First-principles data

[r2SCAN] La2Fe3Ni in R-3m, #166: ρ = 7.84 g/cm³